Computed values

Cs₂IrOCl₅ (Cmcm, orthorhombic); r²SCAN+rVV10; O quadrupolar coupling constant CQ (absolute value): 0.704 MHz
Zr₈ON₂ (C2/m, monoclinic); r²SCAN; N quadrupolar coupling constant CQ (absolute value): 1.20 MHz; N NQR frequency ν_NQR (highest line): 1.01 MHz
LaCuO₃ (P4/mbm, tetragonal); r²SCAN; Cu quadrupolar coupling constant CQ (absolute value): 0.161 MHz; Cu NQR frequency ν_NQR (highest line): 0.081 MHz
C₇H₆ClN₅Zn (P2₁/c, monoclinic); r²SCAN+rVV10; Cl quadrupolar coupling constant CQ (absolute value): 24.6 MHz; Cl NQR frequency ν_NQR (highest line): 12.4 MHz
SrRu₃O₁₂ (R3c, rhombohedral); r²SCAN; Ru quadrupolar coupling constant CQ (absolute value): 110 MHz; Ru NQR frequency ν_NQR (highest line): 31.8 MHz
Rb₂Ca₂SbP (P4mm, tetragonal); r²SCAN+rVV10; Sb quadrupolar coupling constant CQ (absolute value): 94.8 MHz; Sb NQR frequency ν_NQR (highest line): 28.4 MHz; Vzz(P): 0.94 ×10²¹ V/m²; asymmetry parameter of the electric field gradient at P: 0.00
La2Ta2O5Se2 (I4/mmm); r²SCAN; Ta quadrupolar coupling constant CQ (absolute value): 722 MHz; Ta NQR frequency ν_NQR (highest line): 155 MHz; Vzz(Se): 6.43 ×10²¹ V/m²; asymmetry parameter of the electric field gradient at Se: 0.00
Ba₂ZnGa₃Sn₄ (P4̄m2, tetragonal); r²SCAN; Zn quadrupolar coupling constant CQ (absolute value): 1.83 MHz; Zn NQR frequency ν_NQR (highest line): 0.548 MHz
Ca₂Sc₂CBi₂ (I4/mmm, tetragonal); r²SCAN; Bi quadrupolar coupling constant CQ (absolute value): 43.4 MHz; Bi NQR frequency ν_NQR (highest line): 7.24 MHz
RbKGeSe₂S (C2/m, monoclinic); r²SCAN+rVV10; K quadrupolar coupling constant CQ (absolute value): 1.25 MHz; K NQR frequency ν_NQR (highest line): 0.625 MHz; Vzz(Ge): -7.85 ×10²¹ V/m²; asymmetry parameter of the electric field gradient at Ge: 0.79; Ge quadrupolar coupling constant CQ (absolute value): 37.2 MHz; Ge NQR frequency ν_NQR (highest line): 5.88 MHz
Fr₃LaNb₂O₈ (P3̄m1, trigonal); r²SCAN; Nb quadrupolar coupling constant CQ (absolute value): 2.31 MHz; Nb NQR frequency ν_NQR (highest line): 0.385 MHz
MnPd₉Sb₂ (P4/mmm, tetragonal); r²SCAN; Sb quadrupolar coupling constant CQ (absolute value): 4.80 MHz; Sb NQR frequency ν_NQR (highest line): 1.44 MHz
Fr₂Ga₂As₂O₇ (Imm2, orthorhombic); r²SCAN; As quadrupolar coupling constant CQ (absolute value): 181 MHz; As NQR frequency ν_NQR (highest line): 90.8 MHz
Rb₂MnZr₃S₈ (R3m, rhombohedral); r²SCAN+rVV10; Zr quadrupolar coupling constant CQ (absolute value): 10.3 MHz; Zr NQR frequency ν_NQR (highest line): 3.09 MHz
NaMoF6 (C2/m); r²SCAN+U; Mo quadrupolar coupling constant CQ (absolute value): 9.22 MHz; Mo NQR frequency ν_NQR (highest line): 2.76 MHz
Ca₂Pd₅Zn₂Ga (P4/mbm, tetragonal); r²SCAN; Zn quadrupolar coupling constant CQ (absolute value): 12.8 MHz; Zn NQR frequency ν_NQR (highest line): 3.82 MHz; Vzz(Ga): 0.75 ×10²¹ V/m²; asymmetry parameter of the electric field gradient at Ga: 0.00; Ga quadrupolar coupling constant CQ (absolute value): 3.10 MHz; Ga NQR frequency ν_NQR (highest line): 1.55 MHz
TmNiAl₂ (Cmcm, orthorhombic); r²SCAN; Al quadrupolar coupling constant CQ (absolute value): 7.41 MHz; Al NQR frequency ν_NQR (highest line): 2.21 MHz
ScPtZn4 (P6/mmm); r²SCAN; Zn quadrupolar coupling constant CQ (absolute value): 11.0 MHz; Zn NQR frequency ν_NQR (highest line): 3.30 MHz
Cs₂Li₃AlO₄ (Ibam, orthorhombic); r²SCAN; Al quadrupolar coupling constant CQ (absolute value): 8.94 MHz; Al NQR frequency ν_NQR (highest line): 2.68 MHz; Vzz(O): 1.80 ×10²¹ V/m²; asymmetry parameter of the electric field gradient at O: 0.78; O quadrupolar coupling constant CQ (absolute value): 1.12 MHz; O NQR frequency ν_NQR (highest line): 0.306 MHz
La2Pt4Ga3Ge (P-4m2); r²SCAN; Ge quadrupolar coupling constant CQ (absolute value): 23.5 MHz; Ge NQR frequency ν_NQR (highest line): 3.92 MHz
V3Zn3N (Fd-3m); r²SCAN; N quadrupolar coupling constant CQ (absolute value): 0.040 MHz; N NQR frequency ν_NQR (highest line): 0.030 MHz
NaLiPb₂Cl₆ (R3, rhombohedral); r²SCAN+rVV10; Li quadrupolar coupling constant CQ (absolute value): 0.019 MHz; Li NQR frequency ν_NQR (highest line): 0.009 MHz
NbNiRuZn (I-4m2); r²SCAN; Ni quadrupolar coupling constant CQ (absolute value): 0.991 MHz; Ni NQR frequency ν_NQR (highest line): 0.496 MHz; Vzz(Ru): 1.57 ×10²¹ V/m²; asymmetry parameter of the electric field gradient at Ru: 0.00; Ru quadrupolar coupling constant CQ (absolute value): 17.4 MHz; Ru NQR frequency ν_NQR (highest line): 5.23 MHz
MgZrAs (P4/nmm); r²SCAN; Zr quadrupolar coupling constant CQ (absolute value): 20.2 MHz; Zr NQR frequency ν_NQR (highest line): 6.06 MHz; Vzz(As): 4.17 ×10²¹ V/m²; asymmetry parameter of the electric field gradient at As: 0.00; As quadrupolar coupling constant CQ (absolute value): 31.4 MHz; As NQR frequency ν_NQR (highest line): 15.7 MHz